Calculated properties

AgC3O2N4H3 [P-1] by r²SCAN+rVV10 => E_exf (unrelaxed layer) 29.0 meV/Å^2, interlayer spacing in the crystal 4.59 Å, shortest interlayer contact distance d_min 2.12 Å